Calculated properties

Rb₂PtS₂(001) covered by Cu₃VS₄(100) was studied in r²SCAN+rVV10, where its shortest distance across equals 2.24 Å. P-6m2 NbN(10-10) on Amm2 KNbO3(100) was studied in r²SCAN+rVV10, where its shortest distance across equals 1.87 Å and its interface dipole equals 3.48 eV. Within r²SCAN+rVV10, Fm-3m HoTe(100) on I-42d ZnSnAs2(100) is found to have a shortest distance across of 2.94 Å and an interface dipole of -0.76 eV. Within r²SCAN+rVV10, InGaSb₂(112) [zincblende (110)] covered by TiC(100) is found to have a shortest distance across of 2.12 Å and an interface dipole of 0.386 eV. Within r²SCAN+rVV10, Fd-3m SrPd2(111) on P63/mmc MoSe2(0001) is found to have a shortest distance across of 2.72 Å and an interface dipole of -1.52 eV. cubic HfO₂(110) covered by BeF₂(10-10) was studied in r²SCAN+rVV10, where its shortest distance across equals 1.53 Å. Within r²SCAN+rVV10, XeF₃(11-1) covered by Mo₂N(001) is found to have a shortest distance across of 1.87 Å and an interface dipole of -3.38 eV. Within r²SCAN+rVV10, GeSb₂Te₄(0001) covered by ScSi(001) is found to have a shortest distance across of 2.57 Å. Within r²SCAN+rVV10, F-43m InP(100) on P-4m2 InGaAs2(001) [zincblende (100)], fit 4 is found to have a shortest distance across of 2.41 Å. Within r²SCAN+rVV10, MgCl₂(0001) covered by Ni₃S₂(01-12) is found to have a shortest distance across of 2.52 Å and an interface dipole of 0.75 eV. Within r²SCAN+rVV10, P41212 SiO2(100) on I-42m Cu2ZnSiTe4(110) is found to have a shortest distance across of 1.96 Å. Within r²SCAN+rVV10, Ag₂O(110) covered by TiSi₂(001) [Cmcm] is found to have a shortest distance across of 1.64 Å and an interface dipole of 0.06 eV. Within r²SCAN+rVV10, LaSF(101) covered by Cu(100), coincidence cell 3 is found to have a shortest distance across of 2.27 Å and an interface dipole of 0.244 eV. Within r²SCAN+rVV10, Te₂O₅(001) covered by Pt(111) is found to have a shortest distance across of 2.06 Å and an interface dipole of -0.234 eV. I4/mmm La2BiO2(103) on P-62m Pd2Si(10-10) was studied in r²SCAN+rVV10, where its shortest distance across equals 1.66 Å and its contact potential equals -1.07 eV. I4/mmm MoSi2(001) on P3121 GeO2(10-11) was studied in r²SCAN+rVV10, where its shortest distance across equals 1.65 Å. Within r²SCAN+rVV10, hexagonal MoS₂(0001) covered by LaMg₃(111) is found to have a shortest distance across of 2.59 Å and an interface dipole of -1.17 eV. PrOI(001) covered by hexagonal Co(10-10) was studied in r²SCAN+rVV10, where its shortest distance across equals 2.68 Å and its interface dipole equals 1.33 eV. Within r²SCAN+rVV10, Cmcm YGe(001) on Fm-3m KCl(100) is found to have a shortest distance across of 2.79 Å and an interface dipole of 1.80 eV. Within r²SCAN+rVV10, P-4m2 InGaAs2(001) [zincblende (100)] on I-42d CdGeAs2(100), fit 4 is found to have a shortest distance across of 2.40 Å. Within r²SCAN+rVV10, body-centered cubic W(110) covered by TaP(001), coincidence cell 2 is found to have a shortest distance across of 2.62 Å. Within r²SCAN+rVV10, AlAs(110) covered by SmRh(110) is found to have a shortest distance across of 2.38 Å and an interface dipole of -0.95 eV. Within r²SCAN+rVV10, I41/amd Mo2N(100) on I4/mmm Pr2O2Te(102) is found to have a shortest distance across of 1.94 Å and an interface dipole of 1.69 eV. Bi₂OS₂(001) covered by rock-salt NbN(100) was studied in r²SCAN+rVV10, where its shortest distance across equals 2.40 Å and its interface dipole equals -1.06 eV.